First-principles data

TaMoSi (P-62m); r²SCAN; interband contribution to ε_2 at 3 eV: 24; interband contribution to ε_2 at 5 eV: 12
orthorhombic B2Mo3 (No. 71); r²SCAN; interband contribution to ε_2 at 0.5 eV: 88; interband contribution to ε_2 at 0.75 eV: 59; interband contribution to ε_2 at 1 eV: 44; interband contribution to ε_2 at 1.25 eV: 34; interband contribution to ε_2 at 1.5 eV: 31; interband contribution to ε_2 at 2 eV: 23
tetragonal Ga5Pt (No. 140); r²SCAN; interband contribution to ε_2 at 0.5 eV: 18; interband contribution to ε_2 at 0.75 eV: 30; interband contribution to ε_2 at 1 eV: 30; interband contribution to ε_2 at 1.25 eV: 50; interband contribution to ε_2 at 1.5 eV: 45; interband contribution to ε_2 at 2 eV: 42
antiperovskite Sc3InB (Pm-3m); r²SCAN; interband contribution to ε_2 at 0.5 eV: 34; interband contribution to ε_2 at 0.75 eV: 23; interband contribution to ε_2 at 1 eV: 19; interband contribution to ε_2 at 1.25 eV: 24; interband contribution to ε_2 at 1.5 eV: 18; interband contribution to ε_2 at 2 eV: 11
monoclinic IrNbSi (No. 11); r²SCAN; interband contribution to ε_2 at 3 eV: 18; interband contribution to ε_2 at 5 eV: 11
monoclinic N3RuSr (No. 10); r²SCAN; interband contribution to ε_2 at 0.5 eV: 32; interband contribution to ε_2 at 0.75 eV: 35; interband contribution to ε_2 at 1 eV: 22; interband contribution to ε_2 at 1.25 eV: 21; interband contribution to ε_2 at 1.5 eV: 19; interband contribution to ε_2 at 2 eV: 14
tetragonal CGaSc2Y (No. 123); r²SCAN; interband contribution to ε_2 at 3 eV: 12; interband contribution to ε_2 at 5 eV: 6.6
tetragonal RhTaTi2 (No. 123); r²SCAN; interband contribution to ε_2 at 0.5 eV: 72; interband contribution to ε_2 at 0.75 eV: 58; interband contribution to ε_2 at 1 eV: 48; interband contribution to ε_2 at 1.25 eV: 41; interband contribution to ε_2 at 1.5 eV: 31; interband contribution to ε_2 at 2 eV: 21
Pd2Si (P-62m); r²SCAN; interband contribution to ε_2 at 3 eV: 14; interband contribution to ε_2 at 5 eV: 7.4
β-SiZr; r²SCAN; interband contribution to ε_2 at 3 eV: 16; interband contribution to ε_2 at 5 eV: 11
SrAu2Al2 (I4/mmm); r²SCAN; interband contribution to ε_2 at 3 eV: 7.6; interband contribution to ε_2 at 5 eV: 4.7
hexagonal In3Mg3PdRh2 (No. 189); r²SCAN; interband contribution to ε_2 at 3 eV: 14; interband contribution to ε_2 at 5 eV: 6.7